Ge4WSnO8 (space group P2/m)
functional: PBEsol
unit cell volume (14 atoms): 190.0 Å³
volume per atom: 13.57 Å³

Rb2Au2I3Cl3 (space group No. 1)
functional: PBEsol
volume of the unit cell: 344.3 Å³
number of formula units Z: 1

Mg2Hf3Cu (space group No. 123)
functional: PBEsol
conventional cell volume (Z = 1): 116.6 Å³

VB (space group Pnma)
functional: SevenNet-0 (machine-learned potential)
conventional cell volume: 73.34 Å³
number of atoms in the cell: 8
volume per atom: 9.167 Å³

Na2In2GeS6 (space group No. 9)
functional: r²SCAN
conventional cell volume (Z = 4): 1131 Å³

TaNiIn2 (space group No. 139)
functional: PBEsol
volume of the unit cell (Z = 2): 139.3 Å³

zincblende SiGe
functional: PBE
unit cell volume: 177.0 Å³
number of formula units Z: 4

δ-Pd2Al3
functional: PBEsol
unit cell volume: 78.93 Å³
number of formula units Z: 1
volume per atom: 15.79 Å³

ZrMoCr4 (space group No. 216)
functional: r²SCAN
conventional cell volume: 338.6 Å³
number of atoms in the cell: 24

Ba2La2O2SeS2 (space group No. 12)
functional: PBEsol
unit cell volume (18 atoms): 466.0 Å³

Th5Ag2Bi (space group I4/mcm)
functional: r²SCAN
unit cell volume: 940.8 Å³
number of formula units Z: 4
volume per atom: 29.40 Å³

La2LiAg3 (space group No. 166)
functional: PBEsol
conventional cell volume (hexagonal axes, Z = 3): 394.4 Å³

ZnPdBr6 (space group No. 12)
functional: r2SCAN+rVV10
unit cell volume (16 atoms): 493.4 Å³

Ta3SiC (space group No. 63)
functional: r²SCAN
unit cell volume (20 atoms): 283.2 Å³

CaZnOS (space group No. 186)
functional: PBEsol
unit cell volume: 135.3 Å³
number of formula units Z: 2

ZrNb (space group No. 74)
functional: PBEsol
unit cell volume (8 atoms): 155.3 Å³